Computed values

* ZrCrAs (P-62m, hexagonal): DFT (r2SCAN) optical absorption per unit volume of a small spherical particle in water between 400 and 700 nm 13 μm²/μm³, optical absorption per unit volume of a small spherical particle in water between 700 and 1350 nm 4.7 μm²/μm³
* LiBa2AlSi2 (Ibam, orthorhombic): DFT (r2SCAN) optical absorption per unit volume of a small spherical particle in water between 400 and 700 nm 11 μm²/μm³, optical absorption per unit volume of a small spherical particle in water between 700 and 1350 nm 2.6 μm²/μm³
* NiZn2 (Cmcm): DFT (r2SCAN) optical absorption per unit volume of a small spherical particle in water between 400 and 700 nm 17 μm²/μm³, optical absorption per unit volume of a small spherical particle in water between 700 and 1350 nm 5.2 μm²/μm³
* V11Ru (Immm, orthorhombic): DFT (r2SCAN) optical absorption per unit volume of a small spherical particle in water between 400 and 700 nm 10 μm²/μm³, optical absorption per unit volume of a small spherical particle in water between 700 and 1350 nm 5.0 μm²/μm³
* SrRhBi2 (P4/nmm, tetragonal): r2SCAN+rVV10 optical absorption per unit volume of a small spherical particle in water between 400 and 700 nm 26 μm²/μm³, optical absorption per unit volume of a small spherical particle in water between 700 and 1350 nm 5.6 μm²/μm³
* CaRu2CP (Cmcm, orthorhombic): DFT (r2SCAN) optical absorption per unit volume of a small spherical particle in water between 400 and 700 nm 13 μm²/μm³, optical absorption per unit volume of a small spherical particle in water between 700 and 1350 nm 7.7 μm²/μm³
* Sr4Mg3Ir2 (C2/m): DFT (r2SCAN) optical absorption per unit volume of a small spherical particle in water between 400 and 700 nm 28 μm²/μm³, optical absorption per unit volume of a small spherical particle in water between 700 and 1350 nm 7.5 μm²/μm³
* Ca2Rh5B2Sb (P4/mbm, tetragonal): DFT (r2SCAN) optical absorption per unit volume of a small spherical particle in water between 400 and 700 nm 15 μm²/μm³, optical absorption per unit volume of a small spherical particle in water between 700 and 1350 nm 6.7 μm²/μm³
* LaRhCuGa2 (P4/nmm): DFT (r2SCAN) optical absorption per unit volume of a small spherical particle in water between 400 and 700 nm 23 μm²/μm³, optical absorption per unit volume of a small spherical particle in water between 700 and 1350 nm 5.0 μm²/μm³
* VFe3Ni4 (I4/mmm, tetragonal): DFT (r2SCAN) optical absorption per unit volume of a small spherical particle in water between 400 and 700 nm 9.7 μm²/μm³, optical absorption per unit volume of a small spherical particle in water between 700 and 1350 nm 3.0 μm²/μm³
* Nb2VCo9 (P4/mmm, tetragonal): DFT (r2SCAN) optical absorption per unit volume of a small spherical particle in water between 400 and 700 nm 6.6 μm²/μm³, optical absorption per unit volume of a small spherical particle in water between 700 and 1350 nm 2.0 μm²/μm³
* Sr2Au6InGa (C2/m, monoclinic): DFT (r2SCAN) optical absorption per unit volume of a small spherical particle in water between 400 and 700 nm 27 μm²/μm³, optical absorption per unit volume of a small spherical particle in water between 700 and 1350 nm 3.8 μm²/μm³